DFT results

r²SCAN gives TaNiPtCu (I-4m2) a λ at the reflectance dip of 440 nm and a reflectance R(λ_dip) of 50 %.

r²SCAN gives monoclinic AuSi2Sr (P21/m, monoclinic) a λ at the reflectance dip of 490 nm and a reflectance R(λ_dip) of 44 %.

r²SCAN gives rhombohedral AlCuGaLa (R3m, rhombohedral) a λ at the reflectance dip of 740 nm and a reflectance R(λ_dip) of 44 %.

r2SCAN+rVV10 predicts that monoclinic CuFr2O2Rb2 (C2/m, monoclinic) has a λ at the reflectance dip of 600 nm and a reflectance R(λ_dip) of 5 %.

r²SCAN predicts that tetragonal AgAlGa2Y (I-4m2, tetragonal) has a λ at the reflectance dip of 410 nm and a reflectance R(λ_dip) of 48 %.

r²SCAN gives tetragonal AuNNiSr2 (P4/mmm, tetragonal) a λ at the reflectance dip of 410 nm and a reflectance R(λ_dip) of 30 %.

r²SCAN predicts that tetragonal InMg4Sn3Sr2 (P-4m2, tetragonal) has a λ at the reflectance dip of 640 nm and a reflectance R(λ_dip) of 41 %.

r²SCAN predicts that cubic NiRuScZr (F-43m, cubic) has a λ at the reflectance dip of 480 nm and a reflectance R(λ_dip) of 41 %.

r²SCAN gives rhombohedral HgLi6Sn (R-3m, rhombohedral) a λ at the reflectance dip of 440 nm and a reflectance R(λ_dip) of 21 %.

r²SCAN gives ScCu4Si2 (R-3m) a λ at the reflectance dip of 520 nm and a reflectance R(λ_dip) of 31 %.

r²SCAN gives hexagonal ordered Ba0.5Sr0.5Hg2 (P6/mmm, hexagonal) a λ at the reflectance dip of 430 nm and a reflectance R(λ_dip) of 36 %.

r²SCAN predicts that monoclinic Ca4GaIr (C2/c, monoclinic) has a λ at the reflectance dip of 410 nm and a reflectance R(λ_dip) of 40 %.

r²SCAN gives La3Mg3Pt2Au (P-62m) a λ at the reflectance dip of 400 nm and a reflectance R(λ_dip) of 38 %.

r²SCAN predicts that Sc2CoSn6 (Cmmm) has a λ at the reflectance dip of 460 nm and a reflectance R(λ_dip) of 53 %.

r²SCAN gives tetragonal Au4Ge3MgSr2 (P-4m2, tetragonal) a λ at the reflectance dip of 430 nm and a reflectance R(λ_dip) of 46 %.

r²SCAN gives cubic MnPtTi2 (Fm-3m, cubic) a λ at the reflectance dip of 440 nm and a reflectance R(λ_dip) of 40 %.

r2SCAN+rVV10 predicts that hexagonal Bi5NaTi3 (P6/mmm, hexagonal) has a λ at the reflectance dip of 660 nm and a reflectance R(λ_dip) of 40 %.

r²SCAN predicts that tetragonal Ag4La3Y (P4/mmm, tetragonal) has a λ at the reflectance dip of 570 nm and a reflectance R(λ_dip) of 44 %.

r²SCAN gives cubic Ga3IrSc (Pm-3m, cubic) a λ at the reflectance dip of 410 nm and a reflectance R(λ_dip) of 44 %.

r²SCAN predicts that tetragonal Au4LaPd8 (I4/mmm, tetragonal) has a λ at the reflectance dip of 430 nm and a reflectance R(λ_dip) of 51 %.

r²SCAN predicts that antiperovskite AlCSc3 has a λ at the reflectance dip of 690 nm and a reflectance R(λ_dip) of 39 %.

r²SCAN gives HfPd6Au (P4/mmm) a λ at the reflectance dip of 720 nm and a reflectance R(λ_dip) of 48 %.

r²SCAN gives TiNiRhSn (I-4m2) a λ at the reflectance dip of 660 nm and a reflectance R(λ_dip) of 50 %.

r²SCAN gives tetragonal AgBaRhSn2 (I-4m2, tetragonal) a λ at the reflectance dip of 600 nm and a reflectance R(λ_dip) of 36 %.